Calculated properties

- Cu6Zn5Al [#65]: r²SCAN+rVV10 unit cell volume (Z = 2) 296.4 Å³
- Na2TlAsO4 [#121]: LAK volume of the unit cell (16 atoms) 251.6 Å³